At the CAM-B3LYP level, rock salt PbTe [Fm-3m] (structure from r2SCAN with the rVV10 vdW correction) shows a calculated Eg^dir of 3.32 eV. When PbTe (Fm-3m) is measured, the smallest direct gap is 0.32 eV (rocksalt, 300 K, direct).
At the r2SCAN meta-GGA level, Na2AgPdF6 [P1] shows a hole effective mass mh* at 6° to the [1−11] axis of 0.99 m_0, a hole effective mass mh* at 16° to the [10−1] axis of 2.8 m_0 and a mh* (12° from b) of 3.2 m_0.
According to PBEsol+DMFT at 600 K with a fixed double counting, L12 MnPd3 [Pm-3m] has a relative DMFT spectral weight of the magnetic ions at the poorer gap edge (taken as 0 for no gap or a gap set by a wide band) of 0.00 % and a mean persistent Mn moment (DMFT) of 4.13 Bohr magnetons.
According to r2SCAN meta-GGA, YCu2GaGe [P4/nmm] has an occupation n_4p per Ga atom of 2.5, an occupied Ga 4p band center relative to the Fermi level of -3.26 eV, an occupation n_4s per Ge atom of 1.4, an occupied Ge 4s band center relative to the Fermi level of -9.14 eV, an occupation n_4p per Ge atom of 3.4 and an occupied Ge 4p band center relative to the Fermi level of -3.19 eV.
According to r2SCAN meta-GGA, CuSe [Cmcm] has a C_abs/V of a small sphere in water (400–700 nm) of 18 μm²/μm³ and a C_abs/V of a small sphere in water (700–1350 nm) of 17 μm²/μm³.
According to HSE06 + SOC, conduction electrons in HfS3 [Cmcm] has a maximum power factor per unit relaxation time (PF/τ) at room temperature of 7.3 ×10¹⁰ W/(m K² s), a maximum power factor per unit relaxation time (PF/τ) at 600 K of 16 ×10¹⁰ W/(m K² s) and a maximum power factor per unit relaxation time (PF/τ) at 900 K of 32 ×10¹⁰ W/(m K² s).
At the r2SCAN+rVV10 with HSE06 band edges level, MoSi2(001) [I4/mmm]/Mg3BN3(10-10) [P63/mmc] (remark: this method failed a lab check: a barrier's change between two metals on one substrate) shows an Ec − EF at the interface of 0.85 eV and an EF − Ev at the interface of 1.72 eV.
At the r2SCAN+rVV10 level, a CdSe(11-20) [P63mc]/Al2TiO5(011) [Cmcm] stack, fit 2 shows an ideal work of separation (W_sep) of 0.273 J m⁻², a minimum interfacial distance of 2.54 angstrom and an interfacial dipole shift of 0.0649 eV.